- trigonal MgF2 in P-31m, trigonal: TDDFT on the F centre (PBE0, in an embedded cluster) mean F-center absorption energy (TDDFT) 5.31 eV, F-centre excitation energy (lowest band component, TD-DFT) 5.10 eV, F-band splitting from TDDFT 0.49 eV